Calculated properties

tuite (Ca3(PO4)2) was studied in r2SCAN, where its ab-plane hole mass equals 4.2 m₀ and its mh* (∥ c) equals 2.5 m₀.

CaMg9Zn3 [#12] was studied in r2SCAN, where its ε″ (interband, 0.5 eV) equals 147, its ε″ (interband, 0.75 eV) equals 76, its ε″ (interband, 1 eV) equals 59, its ε″ (interband, 1.25 eV) equals 44, its ε″ (interband, 1.5 eV) equals 32 and its ε″ (interband, 2 eV) equals 17.

CaPt3As [#107] was studied in r2SCAN, where its density of states at the Fermi level equals 0.56 per eV per atom.

BaAu2GeSeS3 [#1] was studied in r2SCAN+rVV10, where its electric field gradient (EFG) Vzz at barium nuclei equals -7.27 ×10²¹ V/m², its EFG asymmetry (Ba) equals 0.69, its absolute value of the nuclear quadrupole coupling constant of barium equals 41.5 MHz, its highest Ba NQR frequency equals 22.3 MHz and its EFG asymmetry (Ge) equals 0.97.

Within the study of a defect (r2SCAN, against HSE06's band edges), interstitial H (H_i) in ordered In0.25Ga0.5Al0.25As [#121] is found to have a defect formation energy at mid-gap under the most favorable growth conditions of 1.95 eV.

MnPtNi4 [#65] was studied in HSE06, where its DOS within ~0.2 eV of EF equals 0.286 states/eV per atom, its electron spin polarization in an energy window around EF equals -27.86 % and its maximum atom-resolved spin moment equals 4.170 μ_B.

RbH3As4O12 [P1] was studied in r2SCAN + spin-orbit coupling, where its valence-band spin splitting equals 0.00 meV and its conduction band spin-splitting energy equals 0.00 meV.

Within r2SCAN+U and HSE06, SrCrF6 [#12] (remark: has imaginary modes) is found to have a high-frequency dielectric constant of 2.54, an optical refractive index of 1.60, a birefringence δ of 0.062, a reflectance in the transparent region below the gap of 0.053, an electronic dipole polarizability of 8.12 Å³ per formula unit and a highest polar LO phonon frequency of 723 cm⁻¹.

Within r2SCAN, ScHfTi2Sb2 [#107] is found to have a lattice parameter a of 3.989 Å, a lattice constant c of 15.43 Å, a volumetric mass density of 7.609 g/cm3, a mean NN distance of 2.860 Å and a smallest interatomic separation of 2.821 Å.

Within r2SCAN, TaPdCu4 [#216] is found to have a nearest-neighbour spacing d(Cu–Cu) of 2.38 Å, a shortest Pd–Cu bond length of 2.80 Å and a shortest Ta–Cu bond length of 2.80 Å.

CaTiF6 [C2/m] was studied in r2SCAN, where its ⟨q_Bader⟩(Ca) equals 1.73 e, its ⟨q_Bader⟩(Ti) equals 2.58 e and its ⟨q_Bader⟩(F) equals -0.72 e.

Within r2SCAN, SrLiAs [#187] is found to have a lowest zone-center optical phonon frequency (negative if imaginary) of 97.58 cm⁻¹.